First-principles data

1. SnZn2GeP4 (I-4): r2SCAN+rVV10 magnetic moment per formula unit 0.00 μB
2. ZnMgEu (Pnma): PBE magnetic moment per formula unit 7.30 μB
3. IrNi8Co2 (C2/m): r2SCAN magnetic moment per formula unit 10.48 μB
4. PtZnBaTe3 (P4/nmm): r2SCAN magnetic moment per formula unit 0.00 μB
5. NbTi2PbO6 (P4/mmm): r2SCAN (remark: another spin order may be lower) magnetic moment per formula unit 2.83 μB
6. Cr2H9N3 (Cmm2): r2SCAN+rVV10 magnetic moment per formula unit 0.00 μB
7. InBaCsTe3 (P2_1/m): LDA magnetic moment per formula unit 0.00 μB
8. CuMg2F8 (C2/m): r2SCAN0 (remark: another spin order may be lower) magnetic moment per formula unit 1.00 μB
9. CuAlS2 (P-3m1): r2SCAN+rVV10 magnetic moment per formula unit 0.00 μB
10. Nb3C2O2 (R-3m): r2SCAN magnetic moment per formula unit 0.00 μB
11. VCr3MgS8 (R3m): r2SCAN magnetic moment per formula unit 9.00 μB
12. SnCu2Ho2 (Cmmm): r2SCAN (remark: 4f moments left out) magnetic moment per formula unit 0.00 μB
13. AlPd6FeB (P4/n): r2SCAN magnetic moment per formula unit 0.00 μB
14. Ru2SiP (Pmn21): r2SCAN magnetic moment per formula unit 0.00 μB
15. NbMnLaCaO6 (Pc): r2SCAN magnetic moment per formula unit 0.00 μB
16. BiIn3Ag (P4/nmm): r2SCAN magnetic moment per formula unit 0.00 μB
17. RuPrNaH6 (F-43m): GAM (remark: another spin order may be lower) magnetic moment per formula unit 2.00 μB
18. tetragonal Heusler SnRh2Fe: rev-vdW-DF2 (remark: not the ground state) magnetic moment per formula unit 0.00 μB
19. NbRu4Ba6TlO18 (P-3m1): r2SCAN+rVV10 magnetic moment per formula unit 0.00 μB
20. InTbAs (P-6m2): LDA (remark: another spin order may be lower) magnetic moment per formula unit 6.58 μB
21. Y3MoN5 (P4/nmm): r2SCAN magnetic moment per formula unit 0.00 μB
22. Ti3O5 (C2/m): PBEsol magnetic moment per formula unit 0.00 μB
23. AlTlSe2 (I4/mcm): HSE06+D3 magnetic moment per formula unit 0.00 μB
24. anhydrite II (CaSO4): HSE06 magnetic moment per formula unit 0.00 μB